First-principles data

Task: estimate the HSE06 + spin-orbit coupling result for conduction electrons in Ag3P11 in No. 8.
Answer: Seebeck coefficient at 600 K (doping 1e+18 per cm³) -650 μV/K, Seebeck coefficient at 600 K (doping 1e+19 per cm³) -452 μV/K, Seebeck coefficient at 600 K (doping 1e+20 per cm³) -258 μV/K and Seebeck coefficient at 600 K (doping 1e+21 per cm³) -87 μV/K

Task: estimate the r2SCAN+U+rVV10 result for a (100)-oriented surface of Cu3O2(BO3) in No. 14 (remark: may be polar).
Answer: surface energy 0.9 J/m²

Task: estimate the DFT-r2SCAN result for K3Tb2ErO6 in No. 12.
Answer: electrons per atom (filled shells, K 3p) 6.0, band centre from the valence band top (filled shells, K 3p) -12.21 eV, electrons per atom (filled shells, Tb 5d) 1.3, band centre from the valence band top (filled shells, Tb 5d) -1.63 eV, electrons per atom (filled shells, Er 5d) 1.2 and band centre from the valence band top (filled shells, Er 5d) -1.61 eV

Task: estimate the DFT-HSE06 result for ZnO in No. 186.
Answer: computed band gap 2.4 eV
Measurements on ZnO (hexagonal) find a band gap of 3.3 eV (4 K, direct).

Task: estimate the DFT-r2SCAN result for Sc7Ir2Se2 in No. 44.
Answer: electrons per atom (filled shells, Sc 3d) 1.8, band centre from the Fermi level (filled shells, Sc 3d) -2.04 eV, electrons per atom (filled shells, Ir 5d) 8.1, band centre from the Fermi level (filled shells, Ir 5d) -3.00 eV, electrons per atom (filled shells, Se 4p) 4.8 and band centre from the Fermi level (filled shells, Se 4p) -4.81 eV

Q: What does r2SCAN+rVV10 give for I4/m Ga2Te5(121) on Pm-3m ScF3(100)?
A: The work of separation is 0.39 J/m², the shortest distance across is 1.96 Å and the interface dipole is -0.42 eV.

Q: What does DFT-r2SCAN give for PdF2 in No. 14?
A: The hole density of states mass is 4.2 m_e, the effective density of valence states at 300 K is 2.1e+20 per cm³ and the distance to the next valence band is 0.04 eV.

Task: estimate the r2SCAN + spin-orbit coupling result for positive charge carriers (holes) in Li2O in No. 136.
Answer: Seebeck coefficient at 900 K (doping 1e+18 per cm³) 781 μV/K, Seebeck coefficient at 900 K (doping 1e+19 per cm³) 583 μV/K, Seebeck coefficient at 900 K (doping 1e+20 per cm³) 386 μV/K and Seebeck coefficient at 900 K (doping 1e+21 per cm³) 204 μV/K

Task: estimate the DFT-r2SCAN result for the (41-50) surface of KBa6TaSi6F42 in R-3.
Answer: surface ionization energy 9.0 eV

Task: estimate the DFT-r2SCAN result for Rh2Pt6Cu in C2/m.
Answer: mean Bader charge (Rh) 0.24 e, mean Bader charge (Pt) -0.15 e and mean Bader charge (Cu) 0.42 e

Q: What does r2SCANh give for Rb31SrLaTi7O32 in No. 1?
A: The formation energy is -2.2 eV per atom.

Q: What does PET-OMat-S (machine-learned potential) give for ZrTi2Pt3Si3 in No. 156 (+1% equibiaxial strain in (0001))?
A: The energy relative to the unstrained cell is 3.091 meV/atom and the mean in-plane stress, positive in tension is 2.757 GPa.

Q: What does r2SCAN+rVV10 give for Ag2AuS2 in No. 139?
A: The computed band gap with spin-orbit coupling is 0.00 eV.

Task: estimate the DFT-PBEsol result for In3BP4 in No. 160.
Answer: lowest optical phonon at the zone centre (negative if imaginary) 42.15 cm⁻¹

Q: What does r2SCAN + spin-orbit coupling give for conduction electrons in ferroelectric CsH2PO4?
A: The Seebeck coefficient at 900 K (doping 1e+18 per cm³) is -541 μV/K, the Seebeck coefficient at 900 K (doping 1e+19 per cm³) is -344 μV/K and the Seebeck coefficient at 900 K (doping 1e+20 per cm³) is -161 μV/K.

Q: What does DFT-r2SCAN give for SrAu2Ga2 in No. 129?
A: The percent change of axes for 1 percent of volume (a) is 0.40 and the percent change of axes for 1 percent of volume (c) is 0.21.

Q: What does DFT-r2SCAN give for Bi4MgO8 in P1?
A: The strongest Raman line is 608 cm-1, the strongest Raman line percent of area is 16, the strongest Raman line efficiency is 3300 ×10⁻⁹ per cm per sr, the total Raman efficiency is 21000 ×10⁻⁹ per cm per sr and the mean electronic permittivity is 5.92.

Q: What does BLYP give for Cu2CdSiSeTe3 in Cm (remark: doubtful: it includes the strain energy of another functional's geometry)?
A: The formation energy is -0.2 eV per atom.

Task: estimate the HSE06 + spin-orbit coupling result for Ga2AlSb3 in No. 119.
Answer: undoped Seebeck coefficient (600 K) -377 μV/K and undoped Seebeck coefficient (900 K) -265 μV/K

Task: estimate the DFT-r2SCAN result for Y2MgIn in No. 225.
Answer: bulk modulus 55 GPa

Task: estimate the r2SCAN shifted to the HSE06 gap result for RbPt2O3 in No. 166.
Answer: computed onset above band gap 0.35 eV, onset of direct absorption at 10 per μm 3.11 eV, direct absorption at 589 nm 0.00 per μm and efficiency of an ideal solar cell 0.5 μm thick by direct absorption 9.6 %

Task: estimate the r2SCAN with HSE06 band edges result for a C dopant on an O site in Zn2GaO2N in No. 36 (remark: further charges may be stable).
Answer: transition level above valence band (+2/0) 1.27 eV and transition level below conduction band (+2/0) 1.37 eV

Q: What does r2SCAN+rVV10 with HSE06 band edges give for Pm-3m ScPt(110) on top of Fd-3m MgAl2O4(110) (remark: this method failed a lab check: a barrier's change between two metals on one substrate)?
A: The electron barrier is 2.90 eV and the hole barrier is 4.37 eV.

Q: What does DFT-r2SCAN give for Ba2Mg3Cu2 in No. 12?
A: The states at the Fermi level per eV per atom of its element (Ba 5d) is 1.06 and the states at the Fermi level per eV per atom of its element (Cu 3d) is 0.067.